DFT results

Crystal; Space group; Theory; Unit-cell volume [Å³]; Number of formula units Z; Volume per atom [Å³]
Zr2GaC; P63/mmc; r2SCAN+rVV10; 135.0; 2; 16.88